DFT results

Li2ZrTeO6 (R3) was studied in r²SCAN, where its frequency of the strongest Raman-active phonon equals 810 cm⁻¹, its area percentage of the strongest Raman peak equals 24, its scattering efficiency per unit path length and solid angle of the strongest Raman peak equals 160 ×10⁻⁹ per cm per sr, its Raman scattering efficiency dS/dΩ summed over all modes equals 680 ×10⁻⁹ per cm per sr and its isotropic average of the electronic dielectric tensor equals 3.97.
Within r²SCAN, wurtzite zinc telluride is found to have a hole Fröhlich mass of 0.55 mₑ and an electron Fröhlich mass of 0.12 mₑ.
Within r²SCAN, Al3CrS6 (aluminum chromium sulfide) (R3, no. 146) (300 K) is found to have a 50% quantile of the κ_L-weighted phonon frequency distribution of 83 cm⁻¹ and a 90% quantile of the κ_L-weighted phonon frequency distribution of 181 cm⁻¹.
A neutral iron vacancy (VFe) (next to 6 Co and 6 Ni) in intermetallic Fe2Co2PtNi3 (Pmm2, no. 25) (32-site supercell) was studied in r²SCAN, where its D(E) averaged from about 0.4 eV below to about 0.4 eV above E_F equals 0.626 states/eV per atom, its spin polarization P close to the Fermi level equals -58.61 %, its M_tot per cell equals 46.39 μB and its maximum site-projected spin moment equals 3.262 μB.
The tin-vacancy pair (SnHf–VHf) in baddeleyite-type hafnium oxide was studied in HSE06 (remark: the host may rearrange around Sn_Hf–v_Hf(0); Sn_Hf–v_Hf can rearrange into a lower defect; the host may rearrange around v_Hf(0)), where its binding energy (positive means attraction) for Sn_Hf^0 + V_Hf^0 → (Sn_Hf-V_Hf)^0 equals -0.65 eV.
Within PET-OMat-S+D3(BJ) (machine-learned potential), ZrPb2S5Se (P3m1) is found to have a mean atomic volume of 23.6 Å3/atom.
Y2Cu2S5 (yttrium copper sulfide) (P4_2/m, no. 84) was studied in PET-OMat-S (machine-learned potential), where its lowest q = 0 optical phonon frequency ν_opt (minus sign if imaginary) equals 39.98 cm⁻¹.
monoclinic double perovskite Sr2CaMoO6 (001) (terminated by 2 O over CaMo, from the bulk band edges) was studied in r²SCAN, where its surface electron affinity (EA) equals 3.28 eV.
Within r2SCAN+D3(BJ), C4H4N2O3 (P-1, no. 2) (external pressure of 6 GPa) is found to have a CBM effective mass of 1.59 mₑ.
intermetallic PrRhIn5 (P4/mmm, no. 123) was studied in r²SCAN, where its reflectance at a wavelength of 450 nm equals 58 %, its reflectance at a wavelength of 550 nm equals 61 %, its reflectance at a wavelength of 633 nm equals 58 % and its reflectance at a wavelength of 650 nm equals 58 %.
RbLaHgCl6 (rubidium lanthanum mercury chloride) (P-31c, no. 163) was studied in r2SCAN+rVV10, where its Rb 4p orbital occupancy per atom equals 6.0, its mean energy of the filled rubidium 4p states measured from the valence band edge equals -8.35 eV, its La 5d orbital occupancy per atom equals 1.5, its La 4f orbital occupancy per atom equals 0.2, its mean energy of the filled lanthanum 4f states measured from the valence band edge equals -0.88 eV and its Hg 5d orbital occupancy per atom equals 10.
KAuCdS2 (potassium gold cadmium sulfide) (P2/c, no. 13) was studied in PBEsol, where its lowest q = 0 optical phonon frequency ν_opt (minus sign if imaginary) equals 35.73 cm⁻¹, its one-third of the trace of the high-frequency dielectric tensor equals 5.220 and its static refractive index n(0) averaged over directions equals 2.285.
AgCuAl2S4 (silver copper aluminum sulfide) (I-42m, no. 121) was studied in ensemble Monte Carlo (on r2SCAN's valleys corrected by HSE06), where its drop in electron drift velocity from its peak to its value at twice the peak field equals 33 %, its maximum electron drift velocity equals 1.84 10⁷ cm/s, its field strength at which the electron drift velocity rises to 90% of its maximum equals 57 kV/cm, its μ_e along the field (Monte Carlo) equals 580 cm² V⁻¹ s⁻¹, its electric field at peak electron drift velocity equals 78 kV/cm and its average electron energy at 100 kV/cm equals 0.398 eV.
Within r²SCAN, intermetallic Sr2Pt4AuIn3 (P-4m2, no. 115) is found to have a shortest Pt–In bond length of 2.65 angstrom, a shortest Pt–Au bond length of 2.79 angstrom and a shortest Sr–Pt bond length of 3.24 angstrom.
Within r2SCAN+U, MnInF4 (manganese indium fluoride) (P-1, no. 2) is found to have an E_f of -2.68 eV per atom.
Within r2SCAN with hybrid band edges, the 4H-SiC/a-Sr0.6Ti0.4O1.02N0.25 interface (remark: a learned potential made the glass) is found to have a hole injection barrier of 1.355 eV.
Zn2TiF8 (zinc titanium fluoride) (C2/m, no. 12) was studied in r²SCAN, where its vibrational free energy F_vib at T = 50 K equals 53 meV atom⁻¹, its vibrational free energy F_vib at T = 100 K equals 51 meV atom⁻¹, its vibrational free energy F_vib at T = 200 K equals 39 meV atom⁻¹, its vibrational free energy F_vib at T = 298 K equals 18 meV atom⁻¹, its vibrational free energy F_vib at T = 600 K equals -83 meV atom⁻¹ and its vibrational free energy F_vib at T = 1000 K equals -275 meV atom⁻¹.
ordered PbSe0.5Te0.5 (R-3m, no. 166) (under biaxial strain of +3% in the (0001) plane) was studied in HISS+SOC, where its mean atomic volume equals 32.2 Å3/atom.
Within HSE06, the (11-20) facet of potassium metathioborate (KBS2) (R-3c, no. 167) (film 7.8 angstroms in thickness) is found to have a VBM depth below vacuum of 4.71 eV.
NaCuMnTe2 (P3m1) was studied in SevenNet-0 (machine-learned potential), where its C44 equals 6.38 GPa, its Poisson's ratio (Voigt–Reuss–Hill average) equals 0.344, its polycrystalline longitudinal sound velocity equals 2.748 km/s, its transverse elastic wave velocity in the polycrystal equals 1.339 km/s and its Debye temperature Θ_D from the average sound velocity equals 151.0 K.
Within r²SCAN, MnNp2N3 (Immm) is found to have an electronic DOS at the Fermi energy of 0.30 per eV per atom.
Within r2SCAN+rVV10, C14H9CuN6S (P-1, no. 2) is found to have a CBM effective mass of 3.00 mₑ.
Fr2NaAlP2 (francium sodium aluminum phosphide) (Ibam, no. 72) was studied in r2SCAN+rVV10, where its hole effective mass along the c axis equals 1.5 mₑ, its effective mass of holes in the a direction equals 1.6 mₑ and its hole effective mass along the b axis equals 14 mₑ.
stannite-type copper zinc silicon selenide was studied in r²SCAN, where its average QTAIM atomic volume of Cu equals 15.0 Å3, its average QTAIM atomic volume of Zn equals 14.8 Å3, its average QTAIM atomic volume of Si equals 9.5 Å3 and its average QTAIM atomic volume of Se equals 28.7 Å3.